Simulation summary

[r2SCAN+rVV10] Hg3TiO2F6 [R-3m]: 5d-projected electron count per Hg site in the occupied bands = 9.8, mean energy of the filled mercury 5d states measured from the valence band edge = -4.99 eV, 3d-projected electron count per Ti site in the occupied bands = 1.8, mean energy of the filled titanium 3d states measured from the valence band edge = -5.43 eV, 2p-projected electron count per O site in the occupied bands = 5.1, mean energy of the filled oxygen 2p states measured from the valence band edge = -2.54 eV